{"compound": "Bi2ZrO5", "space_group": "Pnma", "method": "r2SCAN shifted to the HSE06 gap", "theoretical onset energy in excess of the band gap Eg [eV]": 0.70, "photon energy at which the direct absorption coefficient reaches 10 μm⁻¹ [eV]": 3.66, "coefficient of direct absorption for 589 nm light [per μm]": 0.00, "maximum theoretical PV efficiency for a 0.5-micrometer-thick absorber (direct absorption only) [%]": 3.7}
{"compound": "CaRuF6", "space_group": "R-3", "method": "r2SCAN shifted to the HSE06 gap", "theoretical onset energy in excess of the band gap Eg [eV]": 0.07, "photon energy at which the direct absorption coefficient reaches 10 μm⁻¹ [eV]": 6.23, "coefficient of direct absorption for 589 nm light [per μm]": 0.00, "maximum theoretical PV efficiency for a 0.5-micrometer-thick absorber (direct absorption only) [%]": 4.0}
{"compound": "K2CuIBr6", "space_group": "I4/mmm", "method": "r2SCAN+rVV10 shifted to the HSE06 gap", "theoretical onset energy in excess of the band gap Eg [eV]": 0.10, "photon energy at which the direct absorption coefficient reaches 10 μm⁻¹ [eV]": 0.93, "coefficient of direct absorption for 589 nm light [per μm]": 50, "maximum theoretical PV efficiency for a 0.5-micrometer-thick absorber (direct absorption only) [%]": 17.0}
{"compound": "NaPuTeSe", "space_group": "R3m", "method": "r2SCAN+rVV10 shifted to the HSE06 gap", "theoretical onset energy in excess of the band gap Eg [eV]": 0.31, "photon energy at which the direct absorption coefficient reaches 10 μm⁻¹ [eV]": 2.07, "coefficient of direct absorption for 589 nm light [per μm]": 12, "maximum theoretical PV efficiency for a 0.5-micrometer-thick absorber (direct absorption only) [%]": 22.7}
{"compound": "Ti2Pt2InBi", "space_group": "I-42d", "method": "r2SCAN shifted to the HSE06 gap", "theoretical onset energy in excess of the band gap Eg [eV]": 0.31, "photon energy at which the direct absorption coefficient reaches 10 μm⁻¹ [eV]": 1.75, "coefficient of direct absorption for 589 nm light [per μm]": 73, "maximum theoretical PV efficiency for a 0.5-micrometer-thick absorber (direct absorption only) [%]": 24.4}
{"compound": "Cs2Se5", "space_group": "C2/m", "method": "r2SCAN+rVV10 shifted to the HSE06 gap", "theoretical onset energy in excess of the band gap Eg [eV]": 0.06, "photon energy at which the direct absorption coefficient reaches 10 μm⁻¹ [eV]": 2.02, "coefficient of direct absorption for 589 nm light [per μm]": 14, "maximum theoretical PV efficiency for a 0.5-micrometer-thick absorber (direct absorption only) [%]": 27.4}
{"compound": "LiCuNpS3", "space_group": "Cmcm", "method": "r2SCAN shifted to the HSE06 gap", "theoretical onset energy in excess of the band gap Eg [eV]": 0.03, "photon energy at which the direct absorption coefficient reaches 10 μm⁻¹ [eV]": 2.23, "coefficient of direct absorption for 589 nm light [per μm]": 5.0, "maximum theoretical PV efficiency for a 0.5-micrometer-thick absorber (direct absorption only) [%]": 21.6}
{"compound": "K2OsCl4F2", "space_group": "I4/mmm", "method": "r2SCAN+rVV10 shifted to the HSE06 gap", "theoretical onset energy in excess of the band gap Eg [eV]": 0.99, "photon energy at which the direct absorption coefficient reaches 10 μm⁻¹ [eV]": 3.28, "coefficient of direct absorption for 589 nm light [per μm]": 0.00, "maximum theoretical PV efficiency for a 0.5-micrometer-thick absorber (direct absorption only) [%]": 1.1}
{"compound": "LiAgMoCl6", "space_group": "P-31c", "method": "r2SCAN+U shifted to the HSE06 gap", "theoretical onset energy in excess of the band gap Eg [eV]": 0.20, "photon energy at which the direct absorption coefficient reaches 10 μm⁻¹ [eV]": 3.71, "coefficient of direct absorption for 589 nm light [per μm]": 2.6, "maximum theoretical PV efficiency for a 0.5-micrometer-thick absorber (direct absorption only) [%]": 25.8}
{"compound": "Cr2PaTiO8", "space_group": "I-4m2", "method": "r2SCAN+U shifted to the HSE06 gap", "theoretical onset energy in excess of the band gap Eg [eV]": 0.34, "photon energy at which the direct absorption coefficient reaches 10 μm⁻¹ [eV]": 2.76, "coefficient of direct absorption for 589 nm light [per μm]": 0.00, "maximum theoretical PV efficiency for a 0.5-micrometer-thick absorber (direct absorption only) [%]": 9.5}
{"compound": "AuAlTe2", "space_group": "Pccm", "method": "r2SCAN+rVV10 shifted to the HSE06 gap", "theoretical onset energy in excess of the band gap Eg [eV]": 0.54, "photon energy at which the direct absorption coefficient reaches 10 μm⁻¹ [eV]": 3.10, "coefficient of direct absorption for 589 nm light [per μm]": 1.6, "maximum theoretical PV efficiency for a 0.5-micrometer-thick absorber (direct absorption only) [%]": 14.4}